| crystal | space group | theory | result |
|---|---|---|---|
| CTe2 | Pbcn | BEEF-vdW | unit cell volume (12 atoms) 554.8 Å³ |
| Pd2AuAg | C2/m, #12 | PET-OMat-S (machine-learned potential) | unit-cell volume (Z = 2) 131.9 Å³ |
| diamond-cubic germanium | - | r²SCAN | conventional cell volume (8 atoms) 183.2 Å³ |
| HfMn3Rh3Pd | R3m, #160 | r²SCAN | conventional cell volume (hexagonal axes, 24 atoms) 362.4 Å³ |
| WSi | Pm-3m | revPBE | conventional cell volume (2 atoms) 28.78 Å³ |
| Ti4NH | P-3m1, #164 | r²SCAN | unit cell volume 72.90 Å³; number of atoms in the cell 6; volume per atom 12.15 Å³ |
| In6GaPAs6 | R3m | r²SCAN | volume of the conventional unit cell (hexagonal axes, 42 atoms) 1147 Å³ |
| AgAl | R-3m, #166 | GGA-PBE | conventional cell volume (hexagonal axes, Z = 6) 204.4 Å³ |
| CsCdBr3 | P63/mmc | SevenNet-l3i5+D3(BJ) (machine-learned potential) | cell volume 346.2 Å³; number of formula units Z 2 |
| W2MoS5Te | P3m1 | rVV10 | volume of the conventional unit cell 177.7 Å³; number of formula units Z 1 |
| K4BeP2 | R-3m, #166 | PET-OMat-S (machine-learned potential) | conventional cell volume (hexagonal axes) 686.9 Å³; number of atoms in the cell 21 |
| Pt3PdGe2Si2 | Pm | GGA-PBEsol | conventional cell volume 123.5 Å³; number of atoms in the cell 8 |